Simulation summary

PBEsol+DMFT predicts that trigonal Fe2 Pt1 (No. 164) (under 20 GPa) has a largest lasting magnetic moment of any d shell in the paramagnetic regime of 2.341 μB and a largest unscreened (instantaneous) d-shell local moment of 2.622 μB.
r2SCAN with HSE06 band edges predicts that the Fe_Cu defect in monoclinic Cu2 Hg1 S2 Si1 Te2 (No. 5) (in the growth limit that most favours this defect) has a formation energy (charge +2, Fermi level at VBM) of 0.25 eV, a formation energy (charge +1, Fermi level at VBM) of 0.12 eV and a formation energy (charge 0, Fermi level at VBM) of 0.95 eV.